formula  space group  method  remark  result
Zn2(NH2)Br3  C2  HSE06  -  unit-cell volume (16 atoms) 360.2 Å³
Rb2HgGeSe4  I-42m  r2SCAN  -  unit-cell volume (Z = 2) 482.7 Å³
CsTlSnF6  P3m1  SevenNet-0 (machine-learned potential)  -  unit-cell volume (Z = 1) 188.3 Å³
Cs2Pd3Se4  Fmmm  r²SCAN+rVV10  -  unit-cell volume 1016 Å³; number of atoms in the cell 36
CdHg4S3Te2  Imm2  mBEEF  -  unit-cell volume (20 atoms) 591.1 Å³
TiPd5Cu2  I4/mmm  PET-MAD-S 1.6 (machine-learned potential)  -  unit-cell volume (16 atoms) 225.8 Å³; volume per atom 14.12 Å³
TaRhZn  P4/mmm  r2SCAN  -  unit-cell volume (24 atoms) 362.4 Å³
GeCO4  I-4  HSE06  -  unit-cell volume 133.4 Å³; number of formula units Z 2; volume per atom 11.12 Å³
BaSrAl4Ga4  C2/m  PBE  -  unit-cell volume (20 atoms) 447.8 Å³; volume per atom 22.39 Å³
Ba2Al3GaO8  P1  r2SCAN  -  unit-cell volume 211.0 Å³; number of formula units Z 1
Cr2O3F  P1  r²SCAN+U  -  unit-cell volume (18 atoms) 178.6 Å³
SrAu5Zn  I-4m2  PBEsol  -  unit-cell volume (Z = 2) 266.9 Å³
Cd2Hg2SSe3  P3m1  PET-OMAD-S (machine-learned potential)  -  unit-cell volume 220.7 Å³; number of atoms in the cell 8
CuC2N3  Cmcm  LDA  doubtful: it relaxed to a cell whose proportions differ from the given one's by over 8%  unit-cell volume 289.5 Å³; number of formula units Z 4; volume per atom 12.06 Å³
Al5PAsSb3  Imm2  r2SCAN  -  unit-cell volume 522.4 Å³; number of formula units Z 2; volume per atom 26.12 Å³
C2GeSi5  Cm  PBE  -  unit-cell volume (16 atoms) 247.6 Å³